Calculated properties

[PBEsol] BiIr₂SbTi₂ (P-4m2, tetragonal): second-order elastic constant C13 = 125.0 GPa, second-order elastic constant C33 = 235.8 GPa, second-order elastic constant C44 = 58.98 GPa, Poisson's ratio from the Hill-averaged bulk and shear moduli = 0.340, aggregate compressional wave velocity VP = 4.568 km s⁻¹, S-wave velocity of the polycrystalline material = 2.248 km s⁻¹
[rVV10] F₃SnTl (R-3, rhombohedral): second-order elastic constant C13 = 16.29 GPa, second-order elastic constant C33 = 34.29 GPa, second-order elastic constant C44 = 4.98 GPa, Poisson's ratio from the Hill-averaged bulk and shear moduli = 0.427, aggregate compressional wave velocity VP = 2.203 km s⁻¹, S-wave velocity of the polycrystalline material = 0.787 km s⁻¹